r²SCAN run on Pt2 S6 Sn1 (C2/m) (remark: doubtful: it includes the strain energy of another functional's geometry) finished: ΔE_f = -0.5 eV atom⁻¹
SG4 run on La4 Mg1 Zn2 (R3̄m) finished: ΔE_f = -0.1 eV atom⁻¹